Simulation summary

- CeRh (space group Cmcm): r²SCAN DOS at EF 1.53 per eV per atom
- Pt6CuAl5 (space group Immm): r²SCAN R at λ = 450 nm 49 %, R at λ = 550 nm 42 %, R at λ = 633 nm 49 %, R at λ = 650 nm 51 %
- La2Au6Zn (space group P-3m1): r²SCAN average interband contribution to Im(ε) in the 800–2500 nm range 38
- amorphous Sc0.8Ta0.2O1.7 on Ge: r2SCAN with hybrid band edges (remark: a learned potential made the glass; this method failed its lab check) conduction band discontinuity (Sc0.8Ta0.2O1.7 relative to Ge) 2.511 eV, valence band discontinuity (barrier for holes) 2.648 eV